Simulation summary

RhIr2Pt (space group R3m) / r²SCAN / distance to the convex hull 29 meV per atom / cohesive energy of the solid 6.34 eV/atom / total DOS at the Fermi energy 1.15 per eV per atom / Sommerfeld constant without mass enhancement 10.88 mJ/(mol K²) / ρ 19.73 g/cm³ / formation energy E_f calculated with spin–orbit coupling (SOC) 0.001 eV/atom
YMgTe2 (space group Amm2) / r²SCAN+rVV10 / distance to the convex hull 66 meV per atom / cohesive energy of the solid 4.05 eV/atom / total DOS at the Fermi energy 0.15 per eV per atom / Sommerfeld constant without mass enhancement 1.36 mJ/(mol K²) / ρ 5.35 g/cm³ / formation energy E_f calculated with spin–orbit coupling (SOC) -1.252 eV/atom
Mn2TiSb (space group Fm-3m) / r²SCAN / distance to the convex hull 77 meV per atom / cohesive energy of the solid 3.65 eV/atom / total DOS at the Fermi energy 0.31 per eV per atom / Sommerfeld constant without mass enhancement 2.92 mJ/(mol K²) / ρ 7.22 g/cm³ / formation energy E_f calculated with spin–orbit coupling (SOC) -0.222 eV/atom
Sc2Ti4Sn3C3 (space group C2/c) / r²SCAN / distance to the convex hull 39 meV per atom / cohesive energy of the solid 5.75 eV/atom / total DOS at the Fermi energy 0.35 per eV per atom / Sommerfeld constant without mass enhancement 9.8 mJ/(mol K²) / ρ 5.87 g/cm³ / formation energy E_f calculated with spin–orbit coupling (SOC) -0.803 eV/atom
Mg3Ni2 (space group R-3) / r²SCAN / distance to the convex hull 114 meV per atom / cohesive energy of the solid 2.91 eV/atom / total DOS at the Fermi energy 0.50 per eV per atom / Sommerfeld constant without mass enhancement 5.90 mJ/(mol K²) / ρ 3.93 g/cm³
Hf2MoIn (space group P4/mmm) / r²SCAN / distance to the convex hull 0.0 meV per atom / cohesive energy of the solid 5.46 eV/atom / total DOS at the Fermi energy 0.51 per eV per atom / Sommerfeld constant without mass enhancement 4.80 mJ/(mol K²) / ρ 11.81 g/cm³ / formation energy E_f calculated with spin–orbit coupling (SOC) -0.277 eV/atom
Sc4OsCu2Ga (space group R-3m) / r²SCAN / distance to the convex hull 0.0 meV per atom / cohesive energy of the solid 4.83 eV/atom / total DOS at the Fermi energy 0.54 per eV per atom / Sommerfeld constant without mass enhancement 10.24 mJ/(mol K²) / ρ 6.81 g/cm³ / formation energy E_f calculated with spin–orbit coupling (SOC) -0.466 eV/atom
Ti4CuAuN2 (space group P-6m2) / r²SCAN / distance to the convex hull 103 meV per atom / cohesive energy of the solid 5.56 eV/atom / total DOS at the Fermi energy 0.35 per eV per atom / Sommerfeld constant without mass enhancement 6.72 mJ/(mol K²) / ρ 7.75 g/cm³ / formation energy E_f calculated with spin–orbit coupling (SOC) -1.110 eV/atom
Y3Mg3CuGaAl (space group P-6) / r²SCAN / distance to the convex hull 0.0 meV per atom / cohesive energy of the solid 3.50 eV/atom / total DOS at the Fermi energy 0.40 per eV per atom / Sommerfeld constant without mass enhancement 8.55 mJ/(mol K²) / ρ 4.10 g/cm³
Cu2Au6Zn (space group C2/m) / r²SCAN / distance to the convex hull 13 meV per atom / cohesive energy of the solid 3.39 eV/atom / total DOS at the Fermi energy 0.24 per eV per atom / Sommerfeld constant without mass enhancement 5.22 mJ/(mol K²) / ρ 15.98 g/cm³ / formation energy E_f calculated with spin–orbit coupling (SOC) -0.091 eV/atom
La2Ni2Sn (space group P4/mbm) / r²SCAN / distance to the convex hull 68 meV per atom / cohesive energy of the solid 4.59 eV/atom / total DOS at the Fermi energy 0.61 per eV per atom / Sommerfeld constant without mass enhancement 7.20 mJ/(mol K²) / ρ 7.60 g/cm³ / formation energy E_f calculated with spin–orbit coupling (SOC) -0.510 eV/atom
Ca4CeNp3N8 (space group R-3m) / r²SCAN / distance to the convex hull 3 meV per atom / cohesive energy of the solid 5.50 eV/atom / total DOS at the Fermi energy 0.02 per eV per atom / Sommerfeld constant without mass enhancement 1.0 mJ/(mol K²) / ρ 7.61 g/cm³ / formation energy E_f calculated with spin–orbit coupling (SOC) -1.530 eV/atom
Cu3GeS4 (space group Pmn21) / r²SCAN / distance to the convex hull 8 meV per atom / cohesive energy of the solid 3.84 eV/atom / total DOS at the Fermi energy 0.51 per eV per atom / Sommerfeld constant without mass enhancement 9.68 mJ/(mol K²) / ρ 4.52 g/cm³
Y3Rh2Ir7 (space group R-3m) / r²SCAN / distance to the convex hull 0.0 meV per atom / cohesive energy of the solid 6.76 eV/atom / total DOS at the Fermi energy 0.89 per eV per atom / Sommerfeld constant without mass enhancement 25.2 mJ/(mol K²) / ρ 14.45 g/cm³ / formation energy E_f calculated with spin–orbit coupling (SOC) -0.679 eV/atom
HfZrCoNi (space group F-43m) / r²SCAN / distance to the convex hull 100 meV per atom / cohesive energy of the solid 5.69 eV/atom / total DOS at the Fermi energy 0.77 per eV per atom / Sommerfeld constant without mass enhancement 7.28 mJ/(mol K²) / ρ 9.97 g/cm³ / formation energy E_f calculated with spin–orbit coupling (SOC) -0.340 eV/atom
Sr2NiPd3Ge4 (space group P-4m2) / r²SCAN / distance to the convex hull 44 meV per atom / cohesive energy of the solid 4.24 eV/atom / total DOS at the Fermi energy 0.49 per eV per atom / Sommerfeld constant without mass enhancement 11.6 mJ/(mol K²) / ρ 7.26 g/cm³
LaZn3Ge2 (space group C2/m) / r²SCAN / distance to the convex hull 114 meV per atom / cohesive energy of the solid 3.04 eV/atom / total DOS at the Fermi energy 0.34 per eV per atom / Sommerfeld constant without mass enhancement 4.86 mJ/(mol K²) / ρ 6.92 g/cm³
HfCuSn (space group P6_3mc) / r²SCAN / distance to the convex hull 0.0 meV per atom / cohesive energy of the solid 4.80 eV/atom / total DOS at the Fermi energy 0.33 per eV per atom / Sommerfeld constant without mass enhancement 2.31 mJ/(mol K²) / ρ 10.88 g/cm³ / formation energy E_f calculated with spin–orbit coupling (SOC) -0.291 eV/atom
BaZnSn2 (space group Cmcm) / r²SCAN / distance to the convex hull 15 meV per atom / cohesive energy of the solid 3.05 eV/atom / total DOS at the Fermi energy 0.25 per eV per atom / Sommerfeld constant without mass enhancement 2.36 mJ/(mol K²) / ρ 6.27 g/cm³ / formation energy E_f calculated with spin–orbit coupling (SOC) -0.539 eV/atom
BaSr2PtO6 (space group P2_1/c) / r²SCAN / distance to the convex hull 110 meV per atom / cohesive energy of the solid 4.85 eV/atom / total DOS at the Fermi energy 0.46 per eV per atom / Sommerfeld constant without mass enhancement 10.9 mJ/(mol K²) / ρ 6.39 g/cm³ / formation energy E_f calculated with spin–orbit coupling (SOC) -2.034 eV/atom
Mg3Pd4Pt3P2 (space group Cmmm) / r²SCAN / distance to the convex hull 81 meV per atom / cohesive energy of the solid 4.44 eV/atom / total DOS at the Fermi energy 0.29 per eV per atom / Sommerfeld constant without mass enhancement 8.3 mJ/(mol K²) / ρ 9.40 g/cm³ / formation energy E_f calculated with spin–orbit coupling (SOC) -0.649 eV/atom
La3Zn2Al9 (space group Immm) / r²SCAN / distance to the convex hull 58 meV per atom / cohesive energy of the solid 3.78 eV/atom / total DOS at the Fermi energy 0.28 per eV per atom / Sommerfeld constant without mass enhancement 9.2 mJ/(mol K²) / ρ 4.53 g/cm³
TaWN (space group P4/nmm) / r²SCAN / distance to the convex hull 78 meV per atom / cohesive energy of the solid 7.73 eV/atom / total DOS at the Fermi energy 0.22 per eV per atom / Sommerfeld constant without mass enhancement 1.59 mJ/(mol K²) / ρ 16.88 g/cm³ / formation energy E_f calculated with spin–orbit coupling (SOC) -0.817 eV/atom
Y4Pd2Cu (space group R-3m) / r²SCAN / distance to the convex hull 80 meV per atom / cohesive energy of the solid 4.61 eV/atom / total DOS at the Fermi energy 0.60 per eV per atom / Sommerfeld constant without mass enhancement 9.80 mJ/(mol K²) / ρ 6.29 g/cm³
Sr2Zn3Al (space group Fmmm) / r²SCAN / distance to the convex hull 26 meV per atom / cohesive energy of the solid 2.17 eV/atom / total DOS at the Fermi energy 0.68 per eV per atom / Sommerfeld constant without mass enhancement 9.54 mJ/(mol K²) / ρ 4.29 g/cm³
Y3ScC2Te2 (space group P3m1) / r²SCAN / distance to the convex hull 38 meV per atom / cohesive energy of the solid 5.58 eV/atom / total DOS at the Fermi energy 0.12 per eV per atom / Sommerfeld constant without mass enhancement 2.24 mJ/(mol K²) / ρ 5.73 g/cm³ / formation energy E_f calculated with spin–orbit coupling (SOC) -1.053 eV/atom
RhPd2AuIn4 (space group R-3m) / r²SCAN / distance to the convex hull 58 meV per atom / cohesive energy of the solid 3.76 eV/atom / total DOS at the Fermi energy 0.43 per eV per atom / Sommerfeld constant without mass enhancement 8.16 mJ/(mol K²) / ρ 11.36 g/cm³ / formation energy E_f calculated with spin–orbit coupling (SOC) -0.428 eV/atom
Na3Cd4F12 (space group Im-3) / r²SCAN / distance to the convex hull 47 meV per atom / cohesive energy of the solid 3.41 eV/atom / total DOS at the Fermi energy 0.40 per eV per atom / Sommerfeld constant without mass enhancement 17.9 mJ/(mol K²) / ρ 4.31 g/cm³
Tb2Ru3Si5 (space group Ibam) / r²SCAN / distance to the convex hull 10 meV per atom / total DOS at the Fermi energy 0.16 per eV per atom / Sommerfeld constant without mass enhancement 3.7 mJ/(mol K²) / ρ 7.79 g/cm³
Ni14SiP (space group P4/mmm) / r²SCAN / distance to the convex hull 77 meV per atom / cohesive energy of the solid 4.72 eV/atom / total DOS at the Fermi energy 1.27 per eV per atom / Sommerfeld constant without mass enhancement 48.0 mJ/(mol K²) / ρ 8.74 g/cm³
Rb3CdF6 (space group P21/c) / r²SCAN / distance to the convex hull 28 meV per atom / cohesive energy of the solid 3.38 eV/atom / total DOS at the Fermi energy 0.83 per eV per atom / Sommerfeld constant without mass enhancement 19.6 mJ/(mol K²) / ρ 3.99 g/cm³
MoSi2-type Ti2Zn (space group I4/mmm) / r²SCAN / distance to the convex hull 0.0 meV per atom / cohesive energy of the solid 3.79 eV/atom / total DOS at the Fermi energy 0.90 per eV per atom / Sommerfeld constant without mass enhancement 6.36 mJ/(mol K²) / ρ 5.55 g/cm³